1. TlMnIBr2 (P21/m, #11): r²SCAN+U+rVV10 total spin moment 0.00 μB/formula unit
2. monoclinic K2TeI6 (P21/c, #14): PBE net magnetisation per formula unit 0.00 Bohr magnetons